* CaLa4Zn in P4/mmm: DFT-r2SCAN volume 35.4 Å³/atom
* MnCe2O2S2 in C2/m: DFT-r2SCAN volume 18.4 Å³/atom
* KTaWO6 in Ima2: DFT-r2SCAN volume 15.7 Å³/atom
* RuIr5Ta2Ge4 in I4/mmm, (001) plane strained biaxially by +2.4%: DFT-PBEsol volume 14.8 Å³/atom
* TbBr3 in P63/mmc: r²SCAN+rVV10 volume 37.6 Å³/atom
* Ti3IrSe8 in R-3m: r²SCAN+rVV10 volume 22.0 Å³/atom
* PbCu2STeSe in P21: DFT-r2SCAN volume 25.2 Å³/atom
* Ti13Te24 in P-1: r²SCAN+rVV10 volume 26.7 Å³/atom